According to DFT (r2SCAN), Sc4SiTe2Se (space group P2/m, No. 10) has a position of the reflectivity dip of 440 nm and a dip reflectivity R_dip of 31 %. At the DFT (r2SCAN) level, Sr2ZnGa (space group P4/mmm, No. 123) shows a position of the reflectivity dip of 680 nm and a dip reflectivity R_dip of 59 %.